Simulation summary

Ge₂SiF₈ (C2/m, monoclinic)
functional: r²SCAN+rVV10
hole eff. mass (b direction): 1.8 m₀
effective mass of holes at 9° to the ab-plane normal: 6.4 m₀
hole effective mass at 9 degrees from the crystallographic a direction: 33 m₀

Tl₂ZnBr₄ (P2₁/m, monoclinic)
functional: r²SCAN+rVV10
mh* at 2° from [101]: 0.50 m₀
hole eff. mass (b direction): 3.3 m₀
mh* at 20° from [101̄]: 4.2 m₀